Simulation summary

[PBEsol] Fe5Co2MnNi2 in P4/mmm: unit cell volume (10 atoms) = 109.4 Å³
[PET-OMat-S (machine-learned potential)] orthorhombic TlAlPAs in Pmn2_1, orthorhombic: unit-cell volume = 204.8 Å³, number of formula units Z = 2
[SevenNet-0 (machine-learned potential)] MgSc2SiN4 in I-42m: cell volume (Z = 2) = 206.1 Å³
[PET-MAD-S 1.6 (machine-learned potential)] monoclinic Li3Lu3Se5S in Cm, monoclinic: volume of the conventional unit cell (24 atoms) = 517.5 Å³, volume per atom = 21.56 Å³
[PBEsol] rhombohedral ordered GeZr0.5Ti0.5O3 in R3m, rhombohedral: volume of the conventional unit cell (hexagonal axes, 30 atoms) = 391.8 Å³, volume per atom = 13.06 Å³
[r2SCAN+rVV10] cubic K-Bi compound KBi3 in Pm-3m, cubic: volume of the conventional unit cell (4 atoms) = 125.3 Å³
[r2SCAN] trigonal Ta2Ti3VC3 (tantalum titanium vanadium carbide) in P3m1, trigonal: volume of the conventional unit cell (Z = 1) = 116.8 Å³
[r2SCAN] tetragonal Tl5YF8 (thallium yttrium fluoride) in I-4, tetragonal: unit cell volume = 514.4 Å³, number of atoms in the cell = 28